Simulation summary

formula, symmetry, case, theory, remark, result, experimental value
ordered Sr₀.₂₅Ca₀.₇₅Ag, #123, -, r²SCAN, -, λ at the reflectance dip 690 nm; reflectance R(λ_dip) 51 %, -
AgCu₈, #139, -, r²SCAN, -, average imaginary part of the interband relative permittivity (800–2500 nm) 3.9, -
Ba4Fe2S4I5, I4/m, -, r²SCAN, -, shear modulus 15 GPa; tensile modulus 38 GPa, -
hexagonal perovskite Ba₅Nb₄O₁₅(0001)/rhombohedral MgPdF₆(0001) junction, -, -, r²SCAN+rVV10 with HSE06 band edges, -, valence band offset (film relative to the substrate) 1.47 eV; conduction band offset (film relative to the substrate) 1.33 eV, -
W2Pb2S5Se3, P3m1, on the lattice of W2Sn2S5Se3, r²SCAN+rVV10, "doubtful: a control may not isolate what it is meant to, or may not be quite as described", average nearest-neighbor distance ⟨d_NN⟩ 2.595 Å; average Pb-site bond length (6 nearest neighbors) 2.820 Å, -
Au₃GaSb, #11, -, r²SCAN, -, imaginary dielectric function ε_2 (interband only) at 0.5 eV 62; imaginary dielectric function ε_2 (interband only) at 0.75 eV 46; imaginary dielectric function ε_2 (interband only) at 1 eV 35; imaginary dielectric function ε_2 (interband only) at 1.25 eV 25; imaginary dielectric function ε_2 (interband only) at 1.5 eV 21; imaginary dielectric function ε_2 (interband only) at 2 eV 19, -
C₂Ga₂Mo₃Ti, #156, "(11-20) surface, 7.6 Å film", r²SCAN+D3(BJ)-ATM, -, vacuum work function 3.86 eV, -
As₅Bi₂Rb₃, #76, -, r²SCAN+rVV10, -, calculated band gap E_g 1.31 eV, -
Al₂As₃In₂P, #160, +3.38% shear strain between [1-100] and [11-20], GGA-PBEsol, without LO-TO splitting, ω_max(Γ) 365 cm⁻¹, -
21R-CSi, -, "(10-11) surface, terminated by C over Si, C, Si and C and, on the other side, terminated by Si over C, Si, C and Si", r²SCAN, -, mean surface excess energy per unit area 3.76 J/m2; azimuthally averaged mean surface stress (tensile > 0) -0.9 N/m, "CSi (hexagonal, P63mc): mean surface energy 3 J/m²"
BaO₆Ta₂, #225, -, r²SCAN, -, bulk modulus 190 GPa, -
AuBa₂Rh₃Sn₄, #115, -, r²SCAN, -, V/N 24.1 A^3/atom, -
CRhV₂, #194, -, r²SCAN, -, bulk modulus 259 GPa, -
Ga₂Ge₂O₈Sr, #14, "vacant germanium site, site 4e at 0.44 0.7 0.06", r²SCAN with HSE06 band edges, further charges may be stable, "E_ZPL (hole capture, initial charge -2) 3.05 eV; lattice relaxation energy for hole capture by the -2 charge state 0.95 eV; average phonon energy for hole capture in charge state -2 58 meV; lower bound on the Huang–Rhys factor S for hole capture in charge state -2 16.4; classical barrier for nonradiative hole capture in charge state -2 1.16 eV; luminescence band maximum for radiative capture of a hole by the defect with charge -2 2.10 eV", -
CuNaS, #129, -, PET-OMAD-S (machine-learned potential), -, bulk modulus 50 GPa, -
Sc₂Zn₂Zr, #139, -, SevenNet-l3i5 (machine-learned potential), -, second-order elastic constant C44 27.00 GPa; ν (Hill average) 0.360; polycrystalline longitudinal elastic wave velocity v_l 4.317 km/s; polycrystalline shear wave velocity 2.018 km/s; elastic-constant Debye temperature T_D 248.2 K, -